formula; space group; theory; result
monoclinic AuAgPt2; C2/m; DFT-r2SCAN; "interband part of Im ε(ω) at a photon energy of 3 eV 9.6; interband part of Im ε(ω) at a photon energy of 5 eV 5.8"
ScMoGe; P4/nmm; DFT-r2SCAN; "interband part of Im ε(ω) at a photon energy of 0.5 eV 39; interband part of Im ε(ω) at a photon energy of 0.75 eV 34; interband part of Im ε(ω) at a photon energy of 1 eV 42; interband part of Im ε(ω) at a photon energy of 1.25 eV 40; interband part of Im ε(ω) at a photon energy of 1.5 eV 26; interband part of Im ε(ω) at a photon energy of 2 eV 22"
orthorhombic Cu2GeTeSe2; Imm2; DFT-r2SCAN; "interband part of Im ε(ω) at a photon energy of 3 eV 9.8; interband part of Im ε(ω) at a photon energy of 5 eV 6.8"
monoclinic Cu3Ca2Si2; C2/m; DFT-r2SCAN; "interband part of Im ε(ω) at a photon energy of 3 eV 10; interband part of Im ε(ω) at a photon energy of 5 eV 6.5"
orthorhombic In3ZnSr; Cmcm; DFT-r2SCAN; "interband part of Im ε(ω) at a photon energy of 0.5 eV 27; interband part of Im ε(ω) at a photon energy of 0.75 eV 23; interband part of Im ε(ω) at a photon energy of 1 eV 19; interband part of Im ε(ω) at a photon energy of 1.25 eV 24; interband part of Im ε(ω) at a photon energy of 1.5 eV 35; interband part of Im ε(ω) at a photon energy of 2 eV 23"
monoclinic Sc4BiTeSe2; P2/m; DFT-r2SCAN; "interband part of Im ε(ω) at a photon energy of 0.5 eV 38; interband part of Im ε(ω) at a photon energy of 0.75 eV 11; interband part of Im ε(ω) at a photon energy of 1 eV 10; interband part of Im ε(ω) at a photon energy of 1.25 eV 21; interband part of Im ε(ω) at a photon energy of 1.5 eV 14; interband part of Im ε(ω) at a photon energy of 2 eV 8.4"
monoclinic Al7Pd4La3; C2/m; DFT-r2SCAN; "interband part of Im ε(ω) at a photon energy of 0.5 eV 67; interband part of Im ε(ω) at a photon energy of 0.75 eV 52; interband part of Im ε(ω) at a photon energy of 1 eV 47; interband part of Im ε(ω) at a photon energy of 1.25 eV 41; interband part of Im ε(ω) at a photon energy of 1.5 eV 33; interband part of Im ε(ω) at a photon energy of 2 eV 19"
cubic Ag3SrO4; Pm-3n; DFT-r2SCAN; "interband part of Im ε(ω) at a photon energy of 0.5 eV 51; interband part of Im ε(ω) at a photon energy of 0.75 eV 8.2; interband part of Im ε(ω) at a photon energy of 1 eV 11; interband part of Im ε(ω) at a photon energy of 1.25 eV 6.0; interband part of Im ε(ω) at a photon energy of 1.5 eV 1.3; interband part of Im ε(ω) at a photon energy of 2 eV 3.3"
tetragonal PdRuSc2C; P4/mmm; DFT-r2SCAN; "interband part of Im ε(ω) at a photon energy of 3 eV 11; interband part of Im ε(ω) at a photon energy of 5 eV 9.6"
orthorhombic Nb3P2; Pnma; DFT-r2SCAN; "interband part of Im ε(ω) at a photon energy of 3 eV 17; interband part of Im ε(ω) at a photon energy of 5 eV 11"
tetragonal Al3Os2; I4/mmm; DFT-r2SCAN; "interband part of Im ε(ω) at a photon energy of 0.5 eV 23; interband part of Im ε(ω) at a photon energy of 0.75 eV 4.6; interband part of Im ε(ω) at a photon energy of 1 eV 2.8; interband part of Im ε(ω) at a photon energy of 1.25 eV 3.8; interband part of Im ε(ω) at a photon energy of 1.5 eV 6.3; interband part of Im ε(ω) at a photon energy of 2 eV 9.9"
tetragonal In5La4Ba; P4/mmm; DFT-r2SCAN; "interband part of Im ε(ω) at a photon energy of 0.5 eV 34; interband part of Im ε(ω) at a photon energy of 0.75 eV 32; interband part of Im ε(ω) at a photon energy of 1 eV 42; interband part of Im ε(ω) at a photon energy of 1.25 eV 37; interband part of Im ε(ω) at a photon energy of 1.5 eV 29; interband part of Im ε(ω) at a photon energy of 2 eV 22"
trigonal Ga2Nb4CN; P-3m1; DFT-r2SCAN; "interband part of Im ε(ω) at a photon energy of 3 eV 19; interband part of Im ε(ω) at a photon energy of 5 eV 12"
tetragonal Co2NdB2; I4/mmm; DFT-r2SCAN; "interband part of Im ε(ω) at a photon energy of 0.5 eV 18; interband part of Im ε(ω) at a photon energy of 0.75 eV 19; interband part of Im ε(ω) at a photon energy of 1 eV 28; interband part of Im ε(ω) at a photon energy of 1.25 eV 23; interband part of Im ε(ω) at a photon energy of 1.5 eV 20; interband part of Im ε(ω) at a photon energy of 2 eV 17"
rhombohedral Sr3As; R-3m; r²SCAN+rVV10; "interband part of Im ε(ω) at a photon energy of 0.5 eV 20; interband part of Im ε(ω) at a photon energy of 0.75 eV 14; interband part of Im ε(ω) at a photon energy of 1 eV 11; interband part of Im ε(ω) at a photon energy of 1.25 eV 7.5; interband part of Im ε(ω) at a photon energy of 1.5 eV 7.6; interband part of Im ε(ω) at a photon energy of 2 eV 5.5"
tetragonal NiTaZr2; P4/mmm; DFT-r2SCAN; "interband part of Im ε(ω) at a photon energy of 3 eV 13; interband part of Im ε(ω) at a photon energy of 5 eV 10"